We ran HSE on Ca1 Sr1 Zn1 in P4/nmm, No. 129 and found that its lowest optical phonon at the zone centre (negative if imaginary) is 63.23 cm⁻¹. We ran GGA-PBEsol on Ag1 Au1 F6 in R-3, No. 148 and found that its lowest optical phonon at the zone centre (negative if imaginary) is 39.53 cm⁻¹. We ran PET-OMat-S (machine-learned potential) on C4 Mo1 Zr4 in I4/m, No. 87 and found that its lowest optical phonon at the zone centre (negative if imaginary) is 183.5 cm⁻¹. We ran PET-OMAD-S (machine-learned potential) on Ta9Sn2Pb in C2/m (-2.4% biaxial strain in the (100) plane) and found that its lowest optical phonon at the zone centre (negative if imaginary) is 54.48 cm⁻¹. We ran r²SCAN on Si7 Sn3 in I-4m2, No. 119 (-3% [110] uniaxial strain) and found that its lowest optical phonon at the zone centre (negative if imaginary) is 36.26 cm⁻¹. We ran HISS on delta-Al3Ni2 in P-3m1, No. 164 (-3% [11-20] uniaxial strain) and found that its lowest optical phonon at the zone centre (negative if imaginary) is 212.2 cm⁻¹. When BaCdCO3F2 in P63/m (on the lattice of BaZnCO3F2) is calculated with r2SCAN+D4, the lowest optical phonon at the zone centre (negative if imaginary) is 72.40 cm⁻¹, the mean electronic relative permittivity is 2.959, the long-wavelength refractive index (mean over directions) is 1.720 and the birefringence (extraordinary less ordinary index) is -0.105. We ran PET-OMat-S (machine-learned potential) on Sr2NiReO6 in Fm-3m and found that its lowest optical phonon at the zone centre (negative if imaginary) is -114.9 cm⁻¹. We ran N12 on Cr2 Mn1 Ta1 in F-43m, No. 216 and found that its lowest optical phonon at the zone centre (negative if imaginary) is 234.7 cm⁻¹. We ran GGA-PBEsol on Al3 N1 P2 in P-4m2, No. 115 (+3% [001] uniaxial strain) and found that its lowest optical phonon at the zone centre (negative if imaginary) is 91.51 cm⁻¹, its mean lattice thermal conductivity at 300 K is 26.86 W/(m K), its lattice thermal conductivity across the c axis at 300 K is 31.38 W/(m K), its lattice thermal conductivity along the c axis at 300 K is 17.84 W/(m K) and its mean lattice thermal conductivity at 300 K with a single isotope of each element is 26.86 W/(m K). We ran HSE on Ti3Au in P4/mmm (+1% biaxial strain in the (001) plane) and found that its lowest optical phonon at the zone centre (negative if imaginary) is 101.8 cm⁻¹. When Au2 Cu1 Ga1 in P4/mmm, No. 123 is calculated with HSE, the lowest optical phonon at the zone centre (negative if imaginary) is 35.03 cm⁻¹.